C9H5N (P-1), +1.5% biaxial strain in the (001) plane, other dimensions held by HLE16 (remark: doubtful) → electron effective mass m* 3.93 m0
rock salt InN (Fm-3m), -0.8% biaxial strain in the (110) plane by HSE06 → lowest optical phonon frequency at Γ (imaginary shown as negative) 282.3 cm^-1
Y2H2Se3S (Pm) by HSE06+D3 → calculated band gap 2.70 eV
IrAlMgNaO6 (C2) by HSE06 → calculated band gap 1.94 eV
BiIn3Mg4 (Pmma) by r²SCAN → Vzz at the Bi nucleus 17.9 ×10²¹ V/m², (Vxx − Vyy)/Vzz at the Bi site 0.98, absolute value of eQV_zz/h at the bismuth nucleus 183 MHz, highest ν_NQR(Bi) 28.0 MHz
GaPt8La3 (R3m) by r²SCAN → abs. cross section per particle volume (small sphere in water, 400–700 nm) 12 μm²/μm³, abs. cross section per particle volume (small sphere in water, 700–1350 nm) 5.3 μm²/μm³
Al12Pt7Ba2 (P-6) by r²SCAN → n(Ba 5p) per atom summed over filled states 5.9, occupied Ba 5p band center relative to the Fermi level -13.11 eV, n(Pt 5d) per atom summed over filled states 9.1, occupied Pt 5d band center relative to the Fermi level -4.08 eV, n(Al 3p) per atom summed over filled states 2.2, occupied Al 3p band center relative to the Fermi level -3.88 eV
InCu6Ca12 (Im-3) by r²SCAN → imaginary part of the interband dielectric function at 0.5 eV 108, imaginary part of the interband dielectric function at 0.75 eV 59, imaginary part of the interband dielectric function at 1 eV 25, imaginary part of the interband dielectric function at 1.25 eV 14, imaginary part of the interband dielectric function at 1.5 eV 14, imaginary part of the interband dielectric function at 2 eV 11
ordered Ga0.875Al0.125P (F-43m) by r²SCAN → largest component of the Pockels tensor 1.54 pm/V, maximum electro-optic figure of merit n³r 42.4 pm/V, max. EO figure of merit n³r/εr (εr parallel to the field) 3.80 pm/V, refractive index 3.018
ordered CoSn0.5Ge0.5 (P2_1/c) by r²SCAN → average Bader charge of Co -0.24 e, average Bader charge of Sn 0.41 e, average Bader charge of Ge 0.06 e
hexagonal WSi2 (P6_222) by r²SCAN → bulk modulus K 238 GPa; vs measured: WSi2 (I4/mmm): bulk modulus 222 GPa
BiGeTe3 (C2/m), electron carriers by r2SCAN+SOC (remark: The undoped crystal's own electrons and holes change the coefficient by 10 μV/K or more up to 10²⁰ per cm³ at 300 K, up to 10²⁰ at 600 K and up to 10²⁰ at 900 K, and the second set's often at heavier doping and lower temperature too. Those values hang on the overlap, and on giving electrons and holes the same relaxation time. r2SCAN can close a real gap. HSE06 gives these bands no gap) → Seebeck coefficient (1e+21 cm⁻³ doping, 300 K) -18 uV/K
Y6FeNi (P21/m), double counting: fixed, bands: r2scan, kelvin: 600 by r2SCAN+DMFT at 600 K with a fixed double counting, paramagnetic → band gap of the paramagnetic state from DMFT 0.0 eV, DMFT mass renormalization 1.09, electronic specific heat coefficient γ per formula unit from dynamical mean-field theory 20.7 mJ/(mol K²), maximum persistent local magnetic moment along one axis in the paramagnetic state (DMFT) 0.35 μB, largest equal-time local moment ⟨m_z²⟩^(1/2) from dynamical mean-field theory (DMFT) 1.83 μB
Ca9Y3Co4O24 (P1) by r2SCAN+U → electron effective mass m* 37.00 m0
Pb4Bi2Te2Se5 (R-3m) by r2SCAN+rVV10 → layer thickness between outermost atomic planes 21.44 Å, monolayer strain on release from the crystal -0.2 %, d_interlayer (bulk) 24.50 Å, shortest distance between atoms in adjacent layers 3.98 Å
Au2Zn7 (P-3m1) by r²SCAN → imaginary part of the interband dielectric function at 0.5 eV 38, imaginary part of the interband dielectric function at 0.75 eV 23, imaginary part of the interband dielectric function at 1 eV 35, imaginary part of the interband dielectric function at 1.25 eV 44, imaginary part of the interband dielectric function at 1.5 eV 39, imaginary part of the interband dielectric function at 2 eV 27
NaSnBrCl2 (P21/m) by r2SCAN+rVV10 → calculated lowest direct bandgap 2.99 eV, calculated band gap including spin-orbit coupling 2.78 eV
IrZnMg2O6 (R3) by r²SCAN → bulk-to-shear modulus ratio 2.63, speed of longitudinal sound waves 5.91 km/s, sound velocity vT (shear mode) 2.97 km/s, average sound velocity 3.33 km/s, characteristic Debye temperature Θ 452 K, minimum lattice thermal conductivity 1.4 W/m-K
HfI4 (C2/c) by r2SCAN+rVV10 → Vzz at the Hf nucleus -6.26 ×10²¹ V/m², (Vxx − Vyy)/Vzz at the Hf site 0.55, absolute value of eQV_zz/h at the hafnium nucleus 510 MHz, highest ν_NQR(Hf) 106 MHz
ordered In0.5Ga0.5As (I-42d), Si substitutional on Ga (SiGa) by DD-RSH-CAM (remark: further charges may be stable) → transition level ε(1+/0) measured from the VBM 0.99 eV, donor ionization energy (1+/0) 0.00 eV
VCeLaN4 (Cmcm) by r²SCAN → N_5d(EF) of La in states/(eV·La atom) 0.010, N_4f(EF) of La in states/(eV·La atom) 0.007, N_5d(EF) of Ce in states/(eV·Ce atom) 0.018, N_4f(EF) of Ce in states/(eV·Ce atom) 0.077, N_3d(EF) of V in states/(eV·V atom) 0.065, N_2p(EF) of N in states/(eV·N atom) 0.088
Mo2Be3B2 (C2/m) by r²SCAN → Vzz at the Mo nucleus -8.37 ×10²¹ V/m², (Vxx − Vyy)/Vzz at the Mo site 0.23, absolute value of eQV_zz/h at the molybdenum nucleus 4.45 MHz, highest ν_NQR(Mo) 1.32 MHz, Vzz at the B nucleus -0.33 ×10²¹ V/m², (Vxx − Vyy)/Vzz at the B site 0.94
NiCu6Au5 (Cmmm) by r²SCAN → Drude plasma frequency 6.59 eV, rms electron group velocity at EF 9.38 ×10⁵ m/s, electrical resistivity times electron MFP 11.1 ×10⁻¹⁶ Ω m², minimum plasma energy ħω_p 6.28 eV, highest plasma frequency ωp in any direction 7.07 eV, figure of merit ρλ along the optimal transport axis 10.0 ×10⁻¹⁶ Ω m²
Ba3SrZn4 (P4/mmm) by r²SCAN → reflectivity (450 nm) 65 %, reflectivity (550 nm) 59 %, reflectivity (633 nm) 55 %, reflectivity (650 nm) 54 %